According to HSEsol, orthorhombic EuCdGeS4 (Ama2, no. 40) has a Eu spin moment of 6.90 μ_B.
At the rev-vdW-DF2 level, KEuPSe4 (P21/m) shows a Eu spin moment of 6.74 μ_B.